Computed values

- MgZrFe4 (F-43m): r²SCAN plasma frequency 3.56 eV, rms Fermi velocity 2.57 ×10⁵ m/s, resistivity times mean free path 12.8 ×10⁻¹⁶ Ω m², spin polarisation of current 33 %
- Pd2B (Pnnm): r²SCAN plasma frequency 5.87 eV, rms Fermi velocity 8.06 ×10⁵ m/s, resistivity times mean free path 12.0 ×10⁻¹⁶ Ω m², lowest plasma frequency 4.23 eV, highest plasma frequency 7.06 eV, resistivity times mean free path along best axis 7.85 ×10⁻¹⁶ Ω m²
- EuCu6P2 (P4/mmm): r²SCAN plasma frequency 4.52 eV, rms Fermi velocity 5.56 ×10⁵ m/s, resistivity times mean free path 15.2 ×10⁻¹⁶ Ω m², lowest plasma frequency 4.51 eV, highest plasma frequency 4.53 eV, resistivity times mean free path along best axis 14.5 ×10⁻¹⁶ Ω m²
- C2La3N3Rh2 (No. 139): r²SCAN plasma frequency 3.73 eV, rms Fermi velocity 5.91 ×10⁵ m/s, resistivity times mean free path 21.2 ×10⁻¹⁶ Ω m², lowest plasma frequency 2.89 eV, highest plasma frequency 4.09 eV, resistivity times mean free path along best axis 17.3 ×10⁻¹⁶ Ω m²
- YScGa4 (F-43m): r²SCAN plasma frequency 4.14 eV, rms Fermi velocity 6.03 ×10⁵ m/s, resistivity times mean free path 18.3 ×10⁻¹⁶ Ω m²
- Ba2Ag5Al3 (Ibam): r²SCAN plasma frequency 3.14 eV, rms Fermi velocity 4.29 ×10⁵ m/s, resistivity times mean free path 23.8 ×10⁻¹⁶ Ω m², lowest plasma frequency 2.75 eV, highest plasma frequency 3.55 eV, resistivity times mean free path along best axis 18.8 ×10⁻¹⁶ Ω m²
- Y2Pt2Ga (C2/c): r²SCAN plasma frequency 3.07 eV, rms Fermi velocity 3.63 ×10⁵ m/s, resistivity times mean free path 20.5 ×10⁻¹⁶ Ω m², lowest plasma frequency 2.48 eV, highest plasma frequency 3.62 eV, resistivity times mean free path along best axis 15.6 ×10⁻¹⁶ Ω m²
- Ba4Zn3Ge (Pmm2): r²SCAN plasma frequency 1.88 eV, rms Fermi velocity 2.66 ×10⁵ m/s, resistivity times mean free path 42.5 ×10⁻¹⁶ Ω m², lowest plasma frequency 0.82 eV, highest plasma frequency 2.35 eV, resistivity times mean free path along best axis 28.7 ×10⁻¹⁶ Ω m²
- CP2Ta4 (No. 189): r²SCAN plasma frequency 3.15 eV, rms Fermi velocity 3.34 ×10⁵ m/s, resistivity times mean free path 18.2 ×10⁻¹⁶ Ω m², lowest plasma frequency 2.86 eV, highest plasma frequency 3.64 eV, resistivity times mean free path along best axis 13.1 ×10⁻¹⁶ Ω m²
- AgAu14Pt (No. 38): r²SCAN plasma frequency 6.65 eV, rms Fermi velocity 10.5 ×10⁵ m/s, resistivity times mean free path 12.3 ×10⁻¹⁶ Ω m², lowest plasma frequency 6.32 eV, highest plasma frequency 7.23 eV, resistivity times mean free path along best axis 10.6 ×10⁻¹⁶ Ω m²
- CoLa8Ni2Ru (No. 10): r²SCAN plasma frequency 2.44 eV, rms Fermi velocity 3.04 ×10⁵ m/s, resistivity times mean free path 26.7 ×10⁻¹⁶ Ω m², lowest plasma frequency 2.10 eV, highest plasma frequency 2.81 eV, resistivity times mean free path along best axis 20.0 ×10⁻¹⁶ Ω m²
- Mn3ReO6 (P1): r2SCAN+U plasma frequency 0.24 eV, rms Fermi velocity 0.84 ×10⁵ m/s, resistivity times mean free path 735 ×10⁻¹⁶ Ω m², lowest plasma frequency 0.19 eV, highest plasma frequency 0.29 eV, resistivity times mean free path along best axis 540 ×10⁻¹⁶ Ω m²
- Cu8Zn2Al (Immm): r²SCAN plasma frequency 7.61 eV, rms Fermi velocity 9.46 ×10⁵ m/s, resistivity times mean free path 8.40 ×10⁻¹⁶ Ω m², lowest plasma frequency 7.22 eV, highest plasma frequency 7.81 eV, resistivity times mean free path along best axis 7.97 ×10⁻¹⁶ Ω m²
- Pd8Pt2V (No. 12): r²SCAN plasma frequency 3.61 eV, rms Fermi velocity 2.75 ×10⁵ m/s, resistivity times mean free path 12.3 ×10⁻¹⁶ Ω m², lowest plasma frequency 3.52 eV, highest plasma frequency 3.73 eV, resistivity times mean free path along best axis 11.1 ×10⁻¹⁶ Ω m²
- Ga2Rh3V (No. 123): r²SCAN plasma frequency 3.49 eV, rms Fermi velocity 4.36 ×10⁵ m/s, resistivity times mean free path 19.5 ×10⁻¹⁶ Ω m², lowest plasma frequency 3.47 eV, highest plasma frequency 3.54 eV, resistivity times mean free path along best axis 19.0 ×10⁻¹⁶ Ω m²
- Ba3Sr7 (Amm2): r²SCAN plasma frequency 1.07 eV, rms Fermi velocity 2.16 ×10⁵ m/s, resistivity times mean free path 112 ×10⁻¹⁶ Ω m², lowest plasma frequency 0.82 eV, highest plasma frequency 1.39 eV, resistivity times mean free path along best axis 70.0 ×10⁻¹⁶ Ω m²
- Mg15Sb (No. 187): r²SCAN plasma frequency 4.55 eV, rms Fermi velocity 7.00 ×10⁵ m/s, resistivity times mean free path 17.7 ×10⁻¹⁶ Ω m², lowest plasma frequency 4.39 eV, highest plasma frequency 4.85 eV, resistivity times mean free path along best axis 15.7 ×10⁻¹⁶ Ω m²
- Mo2Ni5Pt5 (No. 12): r²SCAN plasma frequency 2.48 eV, rms Fermi velocity 1.94 ×10⁵ m/s, resistivity times mean free path 17.6 ×10⁻¹⁶ Ω m², lowest plasma frequency 2.19 eV, highest plasma frequency 2.64 eV, resistivity times mean free path along best axis 15.9 ×10⁻¹⁶ Ω m²
- Pt12In3Bi (P4/mmm): r²SCAN plasma frequency 2.56 eV, rms Fermi velocity 2.81 ×10⁵ m/s, resistivity times mean free path 23.2 ×10⁻¹⁶ Ω m², lowest plasma frequency 1.68 eV, highest plasma frequency 2.90 eV, resistivity times mean free path along best axis 18.4 ×10⁻¹⁶ Ω m²
- PtRhTe4 (No. 10): r2SCAN+rVV10 plasma frequency 4.36 eV, rms Fermi velocity 8.19 ×10⁵ m/s, resistivity times mean free path 22.9 ×10⁻¹⁶ Ω m², lowest plasma frequency 3.50 eV, highest plasma frequency 4.81 eV, resistivity times mean free path along best axis 19.2 ×10⁻¹⁶ Ω m²
- Ag5Au2Zn12 (No. 12): r²SCAN plasma frequency 6.37 eV, rms Fermi velocity 10.4 ×10⁵ m/s, resistivity times mean free path 13.4 ×10⁻¹⁶ Ω m², lowest plasma frequency 5.34 eV, highest plasma frequency 7.08 eV, resistivity times mean free path along best axis 11.0 ×10⁻¹⁶ Ω m²
- Au2YZr (No. 38): r²SCAN plasma frequency 3.27 eV, rms Fermi velocity 3.55 ×10⁵ m/s, resistivity times mean free path 17.8 ×10⁻¹⁶ Ω m², lowest plasma frequency 2.06 eV, highest plasma frequency 4.39 eV, resistivity times mean free path along best axis 10.0 ×10⁻¹⁶ Ω m²
- Ca2NiPt4Si3 (No. 115): r²SCAN plasma frequency 4.21 eV, rms Fermi velocity 4.19 ×10⁵ m/s, resistivity times mean free path 12.2 ×10⁻¹⁶ Ω m², lowest plasma frequency 3.02 eV, highest plasma frequency 4.70 eV, resistivity times mean free path along best axis 10.0 ×10⁻¹⁶ Ω m²
- La6SiAs2S3 (C2/m): r2SCAN+rVV10 plasma frequency 3.49 eV, rms Fermi velocity 6.38 ×10⁵ m/s, resistivity times mean free path 26.8 ×10⁻¹⁶ Ω m², lowest plasma frequency 3.40 eV, highest plasma frequency 3.58 eV, resistivity times mean free path along best axis 26.1 ×10⁻¹⁶ Ω m²